Calculated properties

Task: estimate the r2SCAN result for the (100) surface of PrHo3S6 (space group P21/m) (ending in S over Ho and S, from the bulk band edges) (remark: 4f levels left out).
Answer: surface ionization potential (IP) 5.46 eV

Task: estimate the r2SCAN result for YTa2Pd9 (space group P4/mmm).
Answer: DOS at the Fermi level 0.83 per eV per atom

Q: What does r2SCAN give for CaHfAu₂ (space group No. 123)?
A: The real part of the dielectric function at 633 nm is -1.5 and the imaginary part of the dielectric constant at a wavelength of 633 nm is 12.

Task: estimate the r2SCAN result for YMoN3 (space group Pna21).
Answer: density 6.19 g cm⁻³ and E_coh per atom 5.90 eV per atom

Task: estimate the r2SCAN result for BiSb₃O₈ (space group No. 5) (under biaxial strain of +3% in the (001) plane, other dimensions fixed).
Answer: lowest Γ-point phonon frequency excluding acoustic modes (imaginary reported as negative) 47.29 cm-1, average high-frequency dielectric constant 4.896 and polarization-averaged long-wavelength refractive index 2.213

Q: What does LDA give for Mg₃SiO (space group No. 74) (remark: doubtful: it includes the strain energy of another functional's geometry)?
A: The enthalpy of formation is -1.18 eV per atom.

Task: estimate the r²SCAN+rVV10 result for C12H9BBr6MoN4O2 (space group P-1).
Answer: energy above the convex hull 492 meV atom⁻¹, E_coh per atom 4.61 eV per atom and density 2.69 g cm⁻³

Task: estimate the a learned potential, on slabs that it relaxed and DFT didn't result for KNb5O8 (space group P4/m).
Answer: ⟨γ⟩_Wulff (MLIP-relaxed slabs, not DFT-relaxed) 1.32 J m⁻², percentage area of the dominant form in the equilibrium habit, from slabs optimised with a machine-learned interatomic potential and not DFT 57 %, flatness of the Wulff polyhedron based on surface slabs relaxed only with a machine-learned force field 1, Wulff shape elongation (MLIP-relaxed slabs, no DFT relaxation) 1.41 and ECS sphericity from MLFF-relaxed slabs without DFT relaxation 0.88

Q: What does r2SCAN give for ZnNi₂Se₃ (space group No. 164)?
A: The real part of the dielectric function at 633 nm is 1.1 and the imaginary part of the dielectric constant at a wavelength of 633 nm is 24.

Task: estimate the r²SCAN+U result for the (111) surface of beta-Ni2As2O7 (space group C2/m) (ending in O over O and Ni, from the bulk band edges).
Answer: surface ionization potential (IP) 7.96 eV

Task: estimate the r2SCAN result for Ti₃Pd₂Zn (space group No. 47).
Answer: enthalpy of formation -0.44 eV per atom

Q: What does r²SCAN+rVV10 give for NaErCl₄ (space group No. 13) (at 300 kelvin)?
A: The phonon thermal conductivity along the a axis is 0.85 W/(m K), the b-axis lattice thermal conductivity is 0.90 W/(m K) and the lattice thermal conductivity κl in the c direction is 1.2 W/(m K).